Calculated properties

r2SCAN predicts that delta1-ZnLiPO₄ has a B0 of 58 GPa.